DFT results

monoclinic Al1 Au1 Cu4 [C2/m] | DFT (r2SCAN) (remark: metallic, and in good metals electrons carry most of the heat) | electronic contribution to the thermal conductivity at 300 K (Wiedemann–Franz law): 150 W/m·K | B/G ratio: 3.72 | longitudinal sound velocity: 4.53 km/s | shear sound velocity: 2.02 km/s | average sound velocity: 2.27 km/s | Θ_D: 288 K | κ_L,min: 0.86 W/m·K
Mg3Si2O5(OH)4 [P31m] | r²SCAN+rVV10 and r²SCAN (remark: signs depend on the cell's orientation) | piezoelectric strain tensor component d11: 1.1 pC/N | piezoelectric strain tensor component d15: 3.9 pC/N | piezoelectric strain tensor component d31: 0.4 pC/N | piezoelectric strain tensor component d33: 5.7 pC/N